monoclinic Nb2NiSe2S4 [C2/m] was studied in r2SCAN+rVV10, where its elastic tensor component C46 equals -3.1 GPa.
Within r2SCAN+rVV10, Sr4Rh [Cmce] is found to have an elastic tensor component C44 of 6.4 GPa, an elastic tensor component C55 of 11.1 GPa and an elastic tensor component C66 of 7.9 GPa.
Sr2Y2Sn2S [I4/mmm] was studied in DFT (r2SCAN), where its elastic tensor component C11 equals 123 GPa, its elastic tensor component C12 equals 14.7 GPa, its elastic tensor component C13 equals 16.5 GPa, its elastic tensor component C33 equals 88.3 GPa, its elastic tensor component C44 equals 20.3 GPa and its elastic tensor component C66 equals 28.7 GPa.
Within DFT (r2SCAN), monoclinic Ca6AsP2N [P2_1/c] is found to have an elastic tensor component C11 of 86.7 GPa, an elastic tensor component C12 of 40.3 GPa, an elastic tensor component C13 of 31.7 GPa, an elastic tensor component C22 of 103 GPa, an elastic tensor component C23 of 31.5 GPa and an elastic tensor component C33 of 78.4 GPa.
Within DFT (r2SCAN), hexagonal YMoGe3 [P6_3/mmc] is found to have an elastic tensor component C11 of 181 GPa, an elastic tensor component C12 of 120 GPa, an elastic tensor component C13 of 77.2 GPa, an elastic tensor component C33 of 197 GPa and an elastic tensor component C44 of 66.1 GPa.
Within r2SCAN+rVV10, monoclinic PdPt2Bi4 [C2/m] is found to have an elastic tensor component C44 of 26.2 GPa, an elastic tensor component C55 of 30.3 GPa, an elastic tensor component C66 of 27.8 GPa, an elastic tensor component C15 of -14.0 GPa, an elastic tensor component C25 of -1.0 GPa and an elastic tensor component C35 of 5.8 GPa.
Within DFT (r2SCAN), tetragonal Hf3Cu [P4/mmm] is found to have an elastic tensor component C11 of 200 GPa, an elastic tensor component C12 of 63.4 GPa, an elastic tensor component C13 of 95.0 GPa, an elastic tensor component C33 of 166 GPa, an elastic tensor component C44 of 60.7 GPa and an elastic tensor component C66 of 51.6 GPa.
Within r2SCAN+U, Ca4Ti4O11 [P1] is found to have an elastic tensor component C11 of 251 GPa, an elastic tensor component C12 of 105 GPa, an elastic tensor component C13 of 101 GPa, an elastic tensor component C22 of 238 GPa, an elastic tensor component C23 of 99.5 GPa and an elastic tensor component C33 of 315 GPa.
monoclinic Ba8Pd2PtAu [P2/m] was studied in DFT (r2SCAN), where its elastic tensor component C55 equals 12.6 GPa, its elastic tensor component C66 equals 9.5 GPa, its elastic tensor component C15 equals -0.4 GPa, its elastic tensor component C25 equals 0.3 GPa, its elastic tensor component C35 equals -0.2 GPa and its elastic tensor component C46 equals 0.6 GPa.
tetragonal MgZrNi2Bi2 [I-42d] was studied in DFT (r2SCAN), where its elastic tensor component C11 equals 184 GPa, its elastic tensor component C12 equals 57.3 GPa, its elastic tensor component C13 equals 54.5 GPa, its elastic tensor component C33 equals 181 GPa, its elastic tensor component C44 equals 54.7 GPa and its elastic tensor component C66 equals 50.7 GPa.
Ge2ON2 [Imm2] was studied in DFT (r2SCAN), where its elastic tensor component C44 equals 55.3 GPa, its elastic tensor component C55 equals 92.8 GPa and its elastic tensor component C66 equals 21.8 GPa.
tetragonal Mg2Rh4InGe [P4/mmm] was studied in DFT (r2SCAN), where its elastic tensor component C11 equals 288 GPa, its elastic tensor component C12 equals 97.4 GPa, its elastic tensor component C13 equals 118 GPa, its elastic tensor component C33 equals 266 GPa, its elastic tensor component C44 equals 93.6 GPa and its elastic tensor component C66 equals 79.9 GPa.
Within DFT (r2SCAN), Zr3Pd2PtZn3 [P-62m] is found to have an elastic tensor component C11 of 212 GPa, an elastic tensor component C12 of 120 GPa, an elastic tensor component C13 of 127 GPa, an elastic tensor component C33 of 153 GPa and an elastic tensor component C44 of 55.1 GPa.
orthorhombic FeAl2 [Pnma] was studied in DFT (r2SCAN), where its elastic tensor component C11 equals 226 GPa, its elastic tensor component C12 equals 106 GPa, its elastic tensor component C13 equals 19.5 GPa, its elastic tensor component C22 equals 231 GPa, its elastic tensor component C23 equals 31.0 GPa and its elastic tensor component C33 equals 260 GPa.
La2Rh2CuGe3 [Amm2] was studied in DFT (r2SCAN), where its elastic tensor component C44 equals 64.9 GPa, its elastic tensor component C55 equals 65.4 GPa and its elastic tensor component C66 equals 79.2 GPa.
VO(S2O7)(SO4) [P-1] was studied in r2SCAN+rVV10, where its elastic tensor component C24 equals 1.1 GPa, its elastic tensor component C25 equals 1.8 GPa, its elastic tensor component C26 equals -0.4 GPa, its elastic tensor component C34 equals -1.7 GPa, its elastic tensor component C35 equals -8.7 GPa and its elastic tensor component C36 equals -1.4 GPa.